At the GGA-PBEsol level, sodium strontium arsenide (Na4SrAs2) (space group No. 166) shows an elastic Debye temperature of 265.4 K.
At the r2SCAN meta-GGA level, ordered Sr0.5Ca0.5AuGe (space group No. 164) shows an absorption of a small sphere in water (400 to 700 nm) of 29 μm²/μm³ and an absorption of a small sphere in water (700 to 1350 nm) of 7.4 μm²/μm³.
At the GGA-PBEsol level, V2Ta2Mo3 intermetallic (space group No. 12) shows a formation energy of -0.11 eV per atom.
According to r²SCAN+rVV10, sodium yttrium neptunium telluride (Na4Y3NpTe8) (space group No. 166) has a magnetic moment of 0.00 μB per atom.
According to rigid-ion Morse (force field), ordered Mg0.75Zn0.25O (space group No. 12) (biaxially strained by -1.5% in the (100) plane) has an energy relative to the unstrained cell of 4.911 meV/atom and a mean in-plane stress, positive in tension of -5.712 GPa.
According to r2SCAN meta-GGA, La3Ge2Si2 (space group No. 12) has a shear modulus of 43.8 GPa, a Young's modulus of 109 GPa, a Poisson ratio of 0.24, a density of 5.85 g/cm³, a hydrostatic bulk modulus of 70.3 GPa and a universal anisotropy index of 0.64.
According to r2SCAN meta-GGA, lithium calcium thulium fluoride (LiCaTmF6) (space group No. 102) (remark: 4f levels left out) has an energy above hull of 112 meV/atom and a density of 4.37 g/cm³.
At the r²SCAN+rVV10 level, a cubic HfRu(110)/tetragonal BaSrTi2O6(100) [perovskite (110)] junction (remark: this method failed a lab check: work of separation) shows a work of separation of 2.36 J/m².
According to r²SCAN+rVV10, BiOI monolayer supported on TaN(110) (remark: the sheet didn't stay whole) has a unrelaxed work of separation of 1.154 J/m² and a spacing of 2.653 Å.
At the r2SCAN meta-GGA level, ScAu5 intermetallic (space group No. 65) shows an interband ε2 (3 eV) of 19 and an interband ε2 (5 eV) of 7.2.
According to DFT-LDA, Zn2Ge3O8 (space group No. 12) has a computed band gap of 2.27 eV.
According to r2SCAN meta-GGA, parkerite (Ni3Bi2S2) has a mean Bader basin volume (Ni) of 12.3 Å³, a mean Bader basin volume (Bi) of 24.9 Å³ and a mean Bader basin volume (S) of 21.1 Å³.